{"formula": "KBiTeS", "sg": "P21/c", "xc": "r2SCAN+rVV10", "conventional cell volume [Å³]": 513.8, "number of atoms in the cell": 16}
{"formula": "Si3C2Ge", "sg": "I-4m2", "xc": "revPBE", "conventional cell volume [Å³]": 163.9, "number of formula units Z": 2, "volume per atom [Å³]": 13.66}
{"formula": "orthoferrite SmFeO3", "sg": "Pnma", "xc": "PBE+U", "cell volume V (20 atoms) [Å³]": 240.2, "volume per atom [Å³]": 12.01}
{"formula": "In3AlPSb3", "sg": "R3m", "xc": "GGA-PBEsol", "unit cell volume (hexagonal axes) [Å³]": 586.8, "number of formula units Z": 3}